We ran r²SCAN on Ti5Mo3C2N2 (C2) and found that its unit cell volume is 304.7 Å³ and its number of atoms in the cell is 24.

We ran SevenNet-l3i5 (machine-learned potential) on Hf2Mo (P-3m1, no. 164) and found that its unit cell volume is 118.5 Å³, its number of formula units Z is 2 and its volume per atom is 19.75 Å³.

When ordered Sn0.125Si0.875 (P3m1, no. 156) is calculated with r²SCAN, the conventional cell volume is 173.7 Å³ and the number of atoms in the cell is 8.

We ran PBEsol on Hg4SSe2Te (P-4m2, no. 115) and found that its unit cell volume (8 atoms) is 235.3 Å³.

When marcasite-type RuSb2 is calculated with r²SCAN, the unit cell volume is 129.0 Å³ and the number of formula units Z is 2.

When Ti3N (P63/mmc) is calculated with r²SCAN, the conventional cell volume is 108.9 Å³ and the number of atoms in the cell is 8.

We ran PET-OMAD-S (machine-learned potential) on CaSnSe2 (R-3m, no. 166) and found that its unit-cell volume (hexagonal axes) is 315.3 Å³ and its number of formula units Z is 3.

We ran PBEsol on LiTaGa2 (P4/mmm, no. 123) and found that its volume of the conventional unit cell is 58.56 Å³ and its number of atoms in the cell is 4.